When MnNi4Sn (space group C2/m) is calculated with r2SCAN meta-GGA, the ρλ figure of merit along the worst transport axis is 30.0 ×10⁻¹⁶ Ω m².
When Ag6Ge2O7 (space group P2_1) is calculated with r2SCAN meta-GGA, the per-atom electron population of the occupied O(2p) states is 5.0 and the DOS-weighted average of E − E_VBM over occupied O 2p states is -3.80 eV.